LiPdF5 in C2/c, wavelength: 193
functional: HSE06 with independent particles
absorption coefficient α at λ = 193 nm from the HSE06 band structure: 73.28 per μm
ion-clamped IPA dielectric constant computed on HSE06 bands: 3.17